Calculated properties

* orthorhombic NdGaO3 (No. 62): PBE+D3 highest phonon at Γ with LO-TO splitting 657 cm⁻¹